Q: What does r²SCAN+rVV10 give for tetragonal Sn$_{3}$SrTe$_{4}$ (space group P4/mmm, tetragonal)?
A: The total magnetic moment is 0.00 μB/formula unit.

Task: estimate the r²SCAN+rVV10 result for orthorhombic Au$_{2}$GeMoO$_{6}$ (space group C222$_{1}$, orthorhombic).
Answer: total magnetic moment 0.00 μB/formula unit

Task: estimate the HSE06 result for AgMoO2F4 (space group P-1).
Answer: total magnetic moment 0.00 μB/formula unit

Task: estimate the rev-vdW-DF2 result for trigonal In$_{2}$CdI$_{8}$ (space group P$\bar{3}$, trigonal).
Answer: total magnetic moment 0.00 μB/formula unit

Task: estimate the PBEsol result for monoclinic Ag$_{11}$As (space group C2/m, monoclinic).
Answer: total magnetic moment 0.00 μB/formula unit

Q: What does PBE+U give for KLuMn2F8 (space group I422)?
A: The total magnetic moment is 0.00 μB/formula unit.

Q: What does r²SCAN+rVV10 give for rhombohedral tungsten sulfide selenide (space group R3m, rhombohedral)?
A: The total magnetic moment is 0.00 μB/formula unit.

Q: What does r2SCAN give for orthorhombic GaCu$_{2}$Pd$_{5}$ (space group Pbam, orthorhombic)?
A: The total magnetic moment is 0.00 μB/formula unit.

Task: estimate the r2SCAN result for cubic NiFeZrSc (space group F$\bar{4}$3m, cubic).
Answer: total magnetic moment 1.13 μB/formula unit

Task: estimate the r2SCAN result for tetragonal Pd$_{12}$MnSb$_{3}$ (space group P4/mmm, tetragonal).
Answer: total magnetic moment 0.00 μB/formula unit

Task: estimate the HISS result for monoclinic Ni$_{3}$Na$_{2}$ (space group C2/m, monoclinic) (remark: another spin order may be lower).
Answer: total magnetic moment 2.42 μB/formula unit

Task: estimate the LDA result for FePt2Ga (space group I4/mmm).
Answer: total magnetic moment 3.15 μB/formula unit

Task: estimate the HISS result for trigonal InZnMoF$_{6}$ (space group P312, trigonal).
Answer: total magnetic moment 3.00 μB/formula unit

Q: What does r²SCAN+U give for Mo7Si15BPO48 (space group P1) (remark: the magnetic order is undecided)?
A: The total magnetic moment is 0.00 μB/formula unit.

Task: estimate the HSE06 result for Mn2STe (space group I-42d) (remark: not the ground state).
Answer: total magnetic moment 10.0 μB/formula unit

Task: estimate the r2SCAN result for LaFeGe3 (space group Cmmm).
Answer: total magnetic moment 0.00 μB/formula unit

Q: What does r2SCAN give for orthorhombic ZrZnN$_{2}$ (space group Pna2$_{1}$, orthorhombic)?
A: The total magnetic moment is 0.00 μB/formula unit.

Task: estimate the PBEsol result for tetragonal EuSrSi$_{4}$ (space group I$\bar{4}$m2, tetragonal) (remark: other calculations of this phase find no net moment).
Answer: total magnetic moment 6.82 μB/formula unit

Task: estimate the r2SCAN result for monoclinic PdNi$_{3}$Si$_{4}$ (space group P2$_{1}$/m, monoclinic).
Answer: total magnetic moment 0.00 μB/formula unit

Q: What does HSE06 give for tetragonal Cd$_{3}$Mg$_{2}$Se$_{5}$ (space group I$\bar{4}$m2, tetragonal)?
A: The total magnetic moment is 0.00 μB/formula unit.

Q: What does r2SCAN give for tetragonal GaCo$_{4}$Mn$_{3}$ (space group I4/mmm, tetragonal)?
A: The total magnetic moment is 12.16 μB/formula unit.

Task: estimate the r²SCAN+rVV10 result for AmSe (space group Fm-3m).
Answer: total magnetic moment 6.97 μB/formula unit

Q: What does HSE06 give for NaCdP (space group Pnma)?
A: The total magnetic moment is 0.00 μB/formula unit.

Q: What does PBE give for tetragonal Ru$_{2}$TaZrSb$_{2}$ (space group I$\bar{4}$2d, tetragonal)?
A: The total magnetic moment is 0.00 μB/formula unit.

Q: What does r2SCAN give for tetragonal V$_{4}$ZnCoO$_{8}$ (space group I$\bar{4}$, tetragonal) (remark: another spin order may be lower)?
A: The total magnetic moment is 5.00 μB/formula unit.

Q: What does r²SCAN+D3 give for Cd(OH)2 (space group Pna21)?
A: The total magnetic moment is 0.00 μB/formula unit.

Task: estimate the r2SCAN result for orthorhombic tellurium(IV) oxide (space group Pbcn, orthorhombic).
Answer: total magnetic moment 0.00 μB/formula unit

Task: estimate the r²SCAN+U result for monoclinic FeCoF$_{6}$ (space group P2$_{1}$/c, monoclinic).
Answer: total magnetic moment 1.00 μB/formula unit

Task: estimate the r2SCAN result for monoclinic NbIrRbO$_{6}$ (space group Cm, monoclinic).
Answer: total magnetic moment 0.00 μB/formula unit

Task: estimate the r²SCAN+U result for 1T-MnLi$_{2}$O$_{2}$.
Answer: total magnetic moment 0.00 μB/formula unit

Task: estimate the PBEsol result for CaMn2As2 (space group P-3m1) (remark: not the ground state).
Answer: total magnetic moment 4.36 μB/formula unit

Task: estimate the r2SCAN result for orthorhombic CuAsTe (space group Pnma, orthorhombic).
Answer: total magnetic moment 0.00 μB/formula unit